DFT results

crystal  space group  functional  result
InGa7Sb8  F-43m  r2SCAN+rVV10  shortest Ga–Sb distance 2.64 Å; shortest In–Sb distance 2.76 Å
C4H8Cl3MoO2  P-1  r2SCAN+rVV10  shortest H–C distance 1.09 Å; shortest C–O distance 1.48 Å; shortest Mo–O distance 1.66 Å; shortest Mo–Cl distance 2.31 Å
C$_{11}$H$_8$Br$_3$HgN$_3$O  C2/m  r2SCAN+rVV10  shortest N–H distance 1.02 Å; shortest C–H distance 1.08 Å; shortest C–O distance 1.22 Å; shortest C–N distance 1.32 Å; first-neighbor distance r(C–C) 1.38 Å; shortest C–Br distance 1.90 Å
UVO$_5$  Pbcm  r2SCAN+U  shortest V–O distance 1.58 Å; shortest U–O distance 2.07 Å